AgZn4 (C2/m) | DFT (PBEsol) | conventional cell volume (10 atoms) 145.3 Å³ | volume per atom 14.53 Å³
HgMg2ZnTe4 (Pmm2) | HSE06 hybrid DFT | cell volume 262.8 Å³ | number of formula units Z 1
MgZnSb (P-3m1) | HSE06 hybrid DFT | cell volume (Z = 2) 160.3 Å³
Ga4N3Sb (P3m1) | r2SCAN meta-GGA | volume of the conventional unit cell (Z = 1) 124.4 Å³
Zr4CdGa (I422) | DFT (PBEsol) | conventional cell volume (12 atoms) 248.3 Å³
Ga4SeTe5 (R-3m) | optB88-vdW | cell volume (hexagonal axes) 823.8 Å³ | number of formula units Z 3
Y3Sc3In2N8 (P2/m) | mBEEF | cell volume V 207.7 Å³ | number of formula units Z 1
CsKAgSb (Ama2) | PET-OMAD-S (machine-learned potential) | unit cell volume 590.9 Å³ | number of atoms in the cell 16 | volume per atom 36.93 Å³
Sn2Te3 (C2/m) | optPBE-vdW | unit-cell volume (Z = 2) 334.8 Å³
wurtz-stannite Cu2FeSiSe4 | DFT (PBEsol) (remark: not the ground state) | cell volume 327.8 Å³ | number of formula units Z 2
BaGe3Si (I4mm) | DFT (PBEsol) | unit cell volume (Z = 2) 227.5 Å³ | volume per atom 22.75 Å³
cubic zirconium(IV) oxide | r2SCAN meta-GGA (remark: doubtful) | unit cell volume 131.8 Å³ | number of atoms in the cell 12